Computed values

We ran r2SCAN with spin–orbit coupling on electron transport in Ca2LaTaN4 (calcium lanthanum tantalum nitride) (space group Pmn2_1, orthorhombic) and found that its maximum power factor divided by relaxation time at 300 K is 5.5 ×10¹⁰ W/(m K² s), its maximum power factor divided by relaxation time at 600 K is 17 ×10¹⁰ W/(m K² s) and its maximum power factor divided by relaxation time at 900 K is 32 ×10¹⁰ W/(m K² s).
We ran r²SCAN on a (110) slab of Mg2VRh5B2 (magnesium vanadium rhodium boride) (space group P4/mbm, tetragonal) (top layer half a plane of V, then MgRh2) and found that its surface energy is 2.25 J/m^2.
When orthorhombic SrSn(010) grown on cubic Na2S(111) is calculated with r2SCAN+rVV10, the minimum distance across the interface d_min is 3.12 Å and the interface dipole potential step ΔV is 0.97 eV.
When intermetallic Rh2In2Sn (space group P-3m1, trigonal) is calculated with PET-OMAD-S (machine-learned potential), the minimum optical phonon frequency ω_min at the Γ point (imaginary modes negative) is 109.2 cm^-1.
When BaSr2CaSb2O (space group I4mm) is calculated with r2SCAN+rVV10 and r2SCAN, the highest longitudinal piezoelectric constant e is 1.08 C/m², the maximum longitudinal piezoelectric strain coefficient is 26.8 pC/N, the maximum piezoelectric strain constant in shear is 29.4 pC/N, the hydrostatic d coefficient magnitude is 13.2 pC/N, the maximum longitudinal g coefficient is 173 mV m/N and the maximum thickness-mode electromechanical coupling coefficient k_t² is 15.3 %.
When Rb3Np2ZrS6 (rubidium neptunium zirconium sulfide) (space group C2/m, monoclinic) is calculated with r2SCAN+rVV10, the absolute value of the spin moment μ_S at the Np site (SOC included) is 3.51 μB and the absolute value of the spin moment μ_S at the Zr site (SOC included) is 0.36 μB.
We ran r2SCAN shifted to the HSE06 gap with spin–orbit coupling on BiHP4O12 (space group P-1) and found that its real part of the refractive index at 589 nm with the electric field 30° off the a axis is 1.70, its refractive index for 589 nm light polarised at an angle of 44° to the b-axis is 1.71 and its refractive index for 589 nm light polarised at an angle of 48° to the b-axis is 1.74.
When intermetallic SrMg7Ag5 (space group Imm2, orthorhombic) is calculated with r²SCAN (remark: metallic, and in good metals electrons carry most of the heat), the Pugh ratio (K/G) is 2.51, the longitudinal wave velocity is 4.16 km/s, the transverse elastic wave velocity v_t is 2.12 km/s, the mean sound velocity v_m is 2.38 km/s, the Θ_D is 256 K and the minimum lattice contribution to the thermal conductivity is 0.61 W/(m K).
We ran vdW-DF3-opt1 on intermetallic AuCuZn2 (space group Pmmn, orthorhombic) (-2.4% biaxial strain in the (001) plane, other dimensions held) and found that its mean density of states in a window of roughly ±0.2 eV centred on E_F is 0.282 states/eV per atom.
When intermetallic CsKEu2Bi2 (space group P4mm, tetragonal) is calculated with r2SCAN+rVV10, the absolute value of the spin moment μ_S at the Eu site (SOC included) is 6.91 μB and the total spin magnetic moment with spin-orbit coupling is 13.98 μB per formula unit.
When intermetallic Ba2Zn4Sn3Bi (space group P-4m2, tetragonal) is calculated with r²SCAN, the absorption cross section per unit volume of a small sphere in water from 400 to 700 nm is 12 μm²/μm³ and the absorption cross section per unit volume of a small sphere in water from 700 to 1350 nm is 5.6 μm²/μm³.
When intermetallic Sr2AuAl (space group P2_1/m, monoclinic) is calculated with r²SCAN, the ε_1 at 633 nm is -6.1 and the imaginary part of the dielectric function at 633 nm is 8.5.
When GaIn2NAs2 (space group I-4m2, tetragonal) is calculated with PET-MAD-S 1.6 (machine-learned potential), the elastic stiffness constant C44 is 47.19 GPa, the isotropic Poisson ratio (VRH) is 0.292, the empirical Vickers hardness estimate is 5.612 GPa, the longitudinal wave speed c_L in a polycrystal is 4.640 km/s, the S-wave velocity of the polycrystalline material is 2.513 km/s and the Debye temperature from elastic constants is 298.9 K.
We ran r²SCAN on PdPtB (space group P2/m) and found that its mean imaginary dielectric constant ε₂ due to interband transitions at wavelengths of 800 to 2500 nm is 12.
When Fe2P3S (space group Pm, monoclinic) is calculated with r²SCAN, the EFG tensor eigenvalue V_zz for S is 6.01 ×10²¹ V/m², the S quadrupolar asymmetry parameter η_Q is 0.86, the size of the S NMR quadrupolar coupling C_Q is 10.1 MHz and the highest S NQR frequency is 5.62 MHz.
When Cu2InAlO4 (copper indium aluminum oxide) (space group P2/m, monoclinic) is calculated with r²SCAN, the minimum optical phonon frequency ω_min at the Γ point (imaginary modes negative) is 65.21 cm^-1, the direction-averaged lattice contribution to the thermal conductivity at 300 K is 17.23 W/(m K) and the directionally averaged lattice thermal conductivity at 300 K without isotope scattering is 17.50 W/(m K).
We ran the RPA on the bulk modulus (on r2SCAN's orbitals) on W2CoB2 (tungsten cobalt boride) (space group Immm, orthorhombic) and found that its RPA bulk modulus is 344 GPa.
We ran r²SCAN on Pd9Bi2Sb (palladium bismuth antimonide) (space group P4/mmm, tetragonal) and found that its calculated band-gap energy (incl. SOC) is 0.00 eV.
We ran r²SCAN on Sr2NiZnN (strontium nickel zinc nitride) (space group P4/mmm, tetragonal) and found that its B_0 is 61 GPa.
We ran PBE0 on LaNdO3 (space group Pna21) and found that its D_calc is 6.62 g/cm^3 and its energy above the convex hull of competing phases is 64 meV per atom.
When C4H12N2O10P2V2 (001) (space group P2_1/c, monoclinic) (top layer half a plane of H, then 2 H and VO) is calculated with r2SCAN+U+rVV10, the out-of-plane displacement of outer hydrogen atoms (positive away from the slab centre) is -0.09 Å.
We ran r²SCAN on Ga3O7As (space group R3m, rhombohedral) and found that its modulus of elasticity in shear is 66 GPa and its E-modulus is 175 GPa.
When MnTaNbO6 (manganese tantalum niobium oxide) (space group P2_12_12, orthorhombic) is calculated with r2SCAN+U, the atomic volume is 11.8 Å³ per atom.
When intermetallic Nb2RuCu (space group P4/mmm, tetragonal) is calculated with HSE06, the formation energy per atom is -0.09 eV/atom.
When La2N (lanthanum nitride) (space group P-3m1, trigonal) is calculated with r2SCAN+rVV10, the atomic volume is 25.9 Å³ per atom.
When Na2HgCdF8 (sodium mercury cadmium fluoride) (space group P-1, triclinic) is calculated with r²SCAN, the EFG tensor eigenvalue V_zz for Na is -0.36 ×10²¹ V/m², the Na quadrupolar asymmetry parameter η_Q is 0.69, the size of the Na NMR quadrupolar coupling C_Q is 0.897 MHz, the highest Na NQR frequency is 0.483 MHz, the EFG tensor eigenvalue V_zz for Cd is 9.89 ×10²¹ V/m² and the Cd quadrupolar asymmetry parameter η_Q is 0.56.
We ran r2SCAN+U on CuTcF7 (copper technetium fluoride) (space group C2/c, monoclinic) and found that its per-atom electron population of the occupied Cu(3d) states is 9.1, its VBM-referenced center of mass of the occupied Cu 3d partial DOS is -3.54 eV, its per-atom electron population of the occupied Tc(4d) states is 4.2, its VBM-referenced center of mass of the occupied Tc 4d partial DOS is -4.60 eV, its per-atom electron population of the occupied F(2p) states is 5.5 and its VBM-referenced center of mass of the occupied F 2p partial DOS is -4.08 eV.
When AgRuO3 (silver ruthenium oxide) (space group R-3c, rhombohedral) is calculated with r²SCAN, the m_h* (ab plane) is 1.1 m0 and the hole effective mass along [001] is 2.9 m0.
We ran optB88-vdW on zinc manganese oxide (ZnMn2O4) (space group I4_1/amd, tetragonal) (remark: in its own antiferromagnetic order) and found that its magnetization M is 0.00 μB per atom.
We ran r²SCAN on intermetallic Na4MgIn3 (space group P-4m2, tetragonal) and found that its unscreened plasma frequency is 3.90 eV, its v_F,rms is 7.60 ×10⁵ m/s, its ρλ is 25.9 ×10⁻¹⁶ Ω m², its smallest intraband plasma frequency is 3.74 eV, its ω_p,max is 3.98 eV and its ρ × λ (best axis) is 25.3 ×10⁻¹⁶ Ω m².
We ran r2SCAN+rVV10 on C28H34CuN4O6 (space group P-1) and found that its B_0 is 14 GPa.
We ran HSE06 on Mg3MnSe4 (magnesium manganese selenide) (space group P2/c, monoclinic) and found that its calculated band gap is 2.37 eV.